Simulation summary

[r²SCAN+DMFT at 600 K, paramagnetic] hexagonal vanadium manganese gallium nitride V3MnGa2N2 [P6_3/mmc, hexagonal], double counting: following, bands: r2scan, kelvin: 600: paramagnetic DMFT band gap = 0.0 eV, DMFT local moment m_loc on long timescales = 2.27 μB, DMFT instantaneous local magnetic moment = 2.93 μB
[DFT-LDA] monoclinic AsSeCl [C2/m, monoclinic], under an applied pressure of 3 GPa: lowest optical-branch frequency at the BZ center (negative for an imaginary mode) = 75.76 cm⁻¹
[r²SCAN+U, quasi-harmonic to first order] Na4ZnO3 [Cc]: directionally averaged coefficient of linear thermal expansion αL at 300 K from r2SCAN+U = 17.1 ppm/K, mean linear thermal expansion coefficient from 300 to 1000 K calculated with r2SCAN+U = 19.1 ppm/K, mean Grüneisen coefficient at 300 K using Hubbard-corrected r2SCAN = 1.05, αK_T at 300 K from r²SCAN+U = 2.53 MPa/K
[DFT (r2SCAN)] triclinic SbO(SO4) [P-1, triclinic], (100) face, outermost layer O, subsurface S, O, 2 O and O, from the bulk band edges: surface ionization energy = 8.3 eV